DFT results

| compound | symmetry | system | functional | remark | result |
|---|---|---|---|---|---|
| Mo4BiAgO14 | I4 | electron transport | r2SCAN + spin-orbit coupling | - | thermoelectric power at 300 K and a carrier density of 1e+18 cm⁻³ -647 μV K⁻¹; thermoelectric power at 300 K and a carrier density of 1e+19 cm⁻³ -449 μV K⁻¹; thermoelectric power at 300 K and a carrier density of 1e+20 cm⁻³ -253 μV K⁻¹; thermoelectric power at 300 K and a carrier density of 1e+21 cm⁻³ -77 μV K⁻¹ |
| Y3Cu2Zn | P-3m1 | - | DFT (r2SCAN) | - | Y–Cu nearest-neighbor distance 2.97 angstrom; Y–Zn nearest-neighbor distance 3.03 angstrom |
| dicesium cadmium tetrabromide | P21/c | - | r2SCAN+rVV10 shifted to the HSE06 gap | - | long-wavelength limit of the optical refractive index n∞ 1.74; high-frequency dielectric constant 3.01; RI at 589 nm 1.77; birefringence in the long-wavelength limit 0.027; refractive-index anisotropy at 589 nm 0.029; reciprocal dispersive power 31 |
| Mg2SrP2 | P-3m1 | electron transport | HSE06 + spin-orbit coupling | - | thermoelectric power at 900 K and a carrier density of 1e+18 cm⁻³ -664 μV K⁻¹; thermoelectric power at 900 K and a carrier density of 1e+19 cm⁻³ -466 μV K⁻¹; thermoelectric power at 900 K and a carrier density of 1e+20 cm⁻³ -271 μV K⁻¹; thermoelectric power at 900 K and a carrier density of 1e+21 cm⁻³ -99 μV K⁻¹ |
| tetragonal TiAl(001) on cubic CrN(100) | - | - | r2SCAN+rVV10 | this method failed a lab check: work of separation | work of separation W_sep 3.76 J/m2 |
| Hf3Nb3Al2 | Pmmm | - | DFT (r2SCAN) | - | L* (CIELAB colour) 80; colour parameter a* 0.00; color parameter b* 1; chroma (C*ab) 1 |
| NiTaSi | Pnma | - | DFT (r2SCAN) | - | ΔHf -0.71 eV per atom |
| C5H4N2O2 | Pnma | - | r2SCAN+rVV10 shifted to the HSE06 gap | - | na(589 nm) 1.93; refractive index along the b axis at 589 nm 1.47; n (E ∥ c, λ = 589 nm) 1.91 |
| amorphous Nb0.8Hf0.2O2.4 on GaN | - | - | r2SCAN with hybrid band edges | a learned potential made the glass | valence band offset (hole barrier) 1.321 eV |
| zirconium molybdate | P-31c | - | r2SCAN+rVV10 | - | E_exf per unit area 31.2 meV Å⁻² |
| NaBrF6 | C2/m | - | r2SCAN + spin-orbit coupling | - | SOC-induced valence-band spin splitting 0.00 meV; spin-splitting coefficient αVB 0.00 eV Å; conduction-band spin splitting Δc 0.00 meV; conduction-band spin-splitting coefficient α 0.00 eV Å |
| In2Cu2O5 | Pna21 | - | DFT (r2SCAN) | - | average linear CTE at 100 K 1.5 ×10⁻⁶ K⁻¹; average linear CTE at 200 K 4.3 ×10⁻⁶ K⁻¹; average linear CTE at 300 K 5.8 ×10⁻⁶ K⁻¹; average linear CTE at 400 K 6.6 ×10⁻⁶ K⁻¹; average linear CTE at 500 K 7.0 ×10⁻⁶ K⁻¹; average linear CTE at 700 K 7.3 ×10⁻⁶ K⁻¹ |
| tetragonal AgInS2(110) on tetragonal CdSnP2(110) | - | - | r2SCAN+rVV10 | - | work of separation W_sep 1.38 J/m2; closest atomic contact across the interface 2.44 angstrom; interfacial dipole energy 0.299 eV |
| Au8ZnGe2 | C2/m | - | DFT (r2SCAN) | - | reflectance at 450 nm 65 %; reflectance at 550 nm 71 %; reflectance at 633 nm 75 %; reflectance at 650 nm 75 % |
| CaScO4B | Pnma | - | DFT (r2SCAN) | - | calcium electric field gradient (Vzz) -2.53 ×10²¹ V/m²; ηQ(Ca) 0.27; Ca NQCC (absolute value) 2.50 MHz; highest nuclear quadrupole resonance frequency of calcium 0.531 MHz; scandium electric field gradient (Vzz) 4.95 ×10²¹ V/m²; ηQ(Sc) 0.10 |
| PbCa2SrSe4 | P2/m | - | hybrid DFT (HSE06) | - | computed band gap 2.85 eV |
| Ga2Mo3O12 | R-3 | - | hybrid DFT (HSE06) | - | computed band gap 5.12 eV |
| Ir3Co3Nb2 | Pm | - | DFT (r2SCAN) | - | elastic stiffness constant C11 424 GPa; elastic stiffness constant C12 135 GPa; elastic stiffness constant C13 182 GPa; elastic stiffness constant C22 463 GPa; elastic stiffness constant C23 133 GPa; elastic stiffness constant C33 434 GPa |
| MnCeRbSe3 | Cmcm | - | r2SCAN+rVV10 | - | Mn 3d-band center vs. VBM (occupied states) -3.66 eV; 4p-projected electron count per Se site in the occupied bands 4.8; Se 4p-band center vs. VBM (occupied states) -2.93 eV |
| MnPaSi2O8 | I-4m2 | - | r2SCAN+U | - | saturation magnetic polarisation Js 0.34 T; DOS spin polarization at EF 52 % |
| CsCoNp2S4 | Cmcm | - | DFT (r2SCAN) | - | magnetic moment 0.00 μ_B/atom |
| GaCrF6 | R-3 | - | r2SCAN + spin-orbit coupling | - | MAE/V -0.022 MJ/m³; magneto-crystalline anisotropy energy E_MCA -0.013 meV per magnetic atom; spin part of the magnetisation 0.38 T |
| C3H13Cl2N3OPt | P-1 | - | r2SCAN+rVV10 | - | convex hull distance ΔE_hull 129 meV per atom; cohesive energy Ec 3.90 eV per atom; mass density 2.79 g/cc; DFT+SOC formation energy -0.443 eV per atom |
| CsAgH4N2 | Pm | - | DFT (PBEsol) | - | wavenumber of the lowest-lying optical phonon at the Brillouin zone centre (negative if imaginary) -573.5 1/cm; average ε∞ 4.040; orientationally averaged refractive index in the long-wavelength limit 2.010 |
| La4Sr2Sb3O2 | I4/mmm | - | r2SCAN+rVV10 | - | ΔHf -2.00 eV per atom |
| C14H22N2Sn | Cmcm | - | r2SCAN+rVV10 | - | convex hull distance ΔE_hull 113 meV per atom; cohesive energy Ec 4.51 eV per atom; mass density 1.62 g/cc; DFT+SOC formation energy -0.094 eV per atom |
| Cs2Pb2PoCO3F2 | P-6m2 | - | HSE06 with spin-orbit coupling | - | Eg (HSE06+SOC) 0.19 eV; direct–fundamental bandgap difference ΔEg in HSE06 with SOC 0.00 eV |
| Al2GeO5 | Cmcm | - | DFT (r2SCAN) | - | Ge–O nearest-neighbor distance 1.79 angstrom; Al–O nearest-neighbor distance 1.81 angstrom |
| ZnPrSbO | P4/nmm | - | DFT (r2SCAN) | - | maximum phonon frequency 509 1/cm; highest longitudinal-optic mode frequency at the Brillouin zone centre 504 1/cm; mean vibrational frequency 183 1/cm; Debye temperature from the mean phonon frequency 350 K; max. phononic bandgap width 87 1/cm; vibrational zero-point energy 34.0 meV per atom |
| NaCu3TiSe4 | Cm | - | derived from AMSET without the carriers' screening of phonons (r2SCAN's bands fitted to HSE06's, with spin-orbit coupling), and from the phonons' Boltzmann equation (r2SCAN) | - | ZT_max (n-type, T = 900 K, κph scaled from 300 K) 0.48 |
| PtPd2MgB | P4/mmm | - | DFT (r2SCAN) | - | mean imaginary dielectric constant ε₂ due to interband transitions at wavelengths of 800 to 2500 nm 18 |
| V2GaO4 | I41/amd | - | r2SCAN+U | - | bulk modulus B 206 GPa |